First-principles data

formula; measured; functional; remark; result
Y on Ge(001); -; r2SCAN with HSE06 band edges; -; "Schottky barrier Φ_n 0.199 eV; Schottky barrier Φ_p 0.453 eV"
a-Ga0.8Al0.2O1.5/GaN heterojunction; -; r2SCAN with hybrid band edges; "a learned potential made the glass; this method failed a lab check: barrier for electrons"; conduction band offset (insulator relative to the semiconductor) 0.595 eV
orthorhombic SrRuO3(010) contact on tetragonal PrSF(001); -; r2SCAN+rVV10 with HSE06 band edges; "this method failed a lab check: a barrier's change between two metals on one substrate; 4f levels left out"; "Schottky barrier Φ_n 1.89 eV; Schottky barrier Φ_p 0.190 eV"
monolayer GeSe on W(100); -; r2SCAN+rVV10 with HSE06 band edges; "the sheet didn't stay whole; this method failed a lab check: a barrier's change between two contacts, against spectra"; "Schottky barrier Φ_n 0.933 eV; Schottky barrier Φ_p 0.937 eV"
NbN on CdZnTe2(001); -; r2SCAN with HSE06 band edges; "this method failed a lab check: a barrier's change between two contacts on one III–V crystal; this method failed a lab check: a barrier's change between two nitrides or other such compounds on Si or Ge"; Schottky barrier Φ_n 1.22 eV
rock salt-structured SrO(110)/Ni(111) interface; -; r2SCAN+rVV10 with HSE06 band edges; -; Schottky barrier Φ_n 1.98 eV
Mg2Au/3C-SiC(001); -; r2SCAN with HSE06 band edges; this method failed its lab check; "Schottky barrier Φ_n 0.57 eV; Schottky barrier Φ_p 1.65 eV"
Ta2Ni/Ga2AsSb(001); -; r2SCAN with HSE06 band edges; this method failed its lab check; "Schottky barrier Φ_n 0.15 eV; Schottky barrier Φ_p 0.26 eV"
tetragonal Mo2N(101) contact on orthorhombic LaScO3(111); -; r2SCAN+rVV10 with HSE06 band edges; this method failed a lab check: a barrier's change between two metals on one substrate; "Schottky barrier Φ_n 2.16 eV; Schottky barrier Φ_p 3.68 eV"
a-La0.7Al0.3O1.5/SiGe heterojunction; -; r2SCAN with hybrid band edges; "a learned potential made the glass; this method failed its lab check"; "conduction band offset (insulator relative to the semiconductor) 2.36 eV; valence band offset (hole barrier) 2.265 eV"
a-Si0.8Ta0.2O2.1/GaSb heterojunction; -; r2SCAN with hybrid band edges; "a learned potential made the glass; this method failed its lab check"; "conduction band offset (insulator relative to the semiconductor) 2.719 eV; valence band offset (hole barrier) 5.01 eV"
NbB2 on AlN(0001); -; r2SCAN with HSE06 band edges; this method failed its lab check; "Schottky barrier Φ_n 2.85 eV; Schottky barrier Φ_p 2.76 eV"
Gd3Si5/GaAs(001); -; r2SCAN with HSE06 band edges; "this method failed a lab check: a barrier's change between two contacts on one III–V crystal; this method failed a lab check: a barrier's change between two nitrides or other such compounds on Si or Ge; 4f levels left out"; "Schottky barrier Φ_n 0.17 eV; Schottky barrier Φ_p 1.06 eV"
hexagonal Ti2AlC(0001) contact on monoclinic HfSe3(001); -; r2SCAN+rVV10 with HSE06 band edges; this method failed a lab check: a barrier's change between two metals on one substrate; "Schottky barrier Φ_n -0.0326 eV; Schottky barrier Φ_p 0.859 eV"
paratellurite-structured TeO2(100)/Pt(001) interface; -; r2SCAN+rVV10 with HSE06 band edges; -; Schottky barrier Φ_n 2.21 eV
V/InAs(001); -; r2SCAN with HSE06 band edges; "this method failed a lab check: a barrier's change between two contacts on one III–V crystal; this method failed a lab check: a barrier's change between two nitrides or other such compounds on Si or Ge"; "Schottky barrier Φ_n -0.376 eV; Schottky barrier Φ_p 0.625 eV"
NiGa on InGaP2(001); -; r2SCAN with HSE06 band edges; "this method failed a lab check: a barrier's change between two contacts on one III–V crystal; this method failed a lab check: a barrier's change between two nitrides or other such compounds on Si or Ge"; "Schottky barrier Φ_n 0.770 eV; Schottky barrier Φ_p 0.963 eV"
cubic PdSb2(111) contact on cubic Mg2Sn(111); -; r2SCAN+rVV10 with HSE06 band edges; this method failed a lab check: a barrier's change between two metals on one substrate; "Schottky barrier Φ_n 0.22 eV; Schottky barrier Φ_p -0.18 eV"
P63/mmc PtSb(10-11) on Pnnm CaCl2(100); -; r2SCAN+rVV10 with HSE06 band edges; this method failed a lab check: a barrier's change between two metals on one substrate; "Schottky barrier Φ_n 3.53 eV; Schottky barrier Φ_p 3.51 eV"
wurtzite-structured AlN(10−10)/Pt(001) interface; Pt on AlN: Schottky barrier for electrons = 0.9 eV (film, 293 K, apparent barrier, ideality factor 5.5, inhomogeneous interface, 2 nm GaN cap, Si-doped, I-V); r2SCAN+rVV10 with HSE06 band edges; -; Schottky barrier Φ_n 3.65 eV
orthorhombic Ni2Si(001) contact on HfO2(110) (Pca2_1); -; r2SCAN+rVV10 with HSE06 band edges; this method failed a lab check: a barrier's change between two metals on one substrate; "Schottky barrier Φ_n 1.79 eV; Schottky barrier Φ_p 4.25 eV"
amorphous Zr0.6Si0.4O2 on monolayer WSe2; -; r2SCAN with hybrid band edges; "a learned potential made the glass; this method failed its lab check"; "conduction band offset (insulator relative to the semiconductor) 1.179 eV; valence band offset (hole barrier) 3.785 eV"
hexagonal Ti2InN(0001) contact on cubic ThO2(111), fit 2; -; r2SCAN+rVV10 with HSE06 band edges; this method failed a lab check: a barrier's change between two metals on one substrate; "Schottky barrier Φ_n 1.36 eV; Schottky barrier Φ_p 4.68 eV"
cubic Pd(111) contact on orthorhombic AgCd2GaS4(100); -; r2SCAN+rVV10 with HSE06 band edges; this method failed a lab check: a barrier's change between two metals on one substrate; "Schottky barrier Φ_n 0.532 eV; Schottky barrier Φ_p 1.69 eV"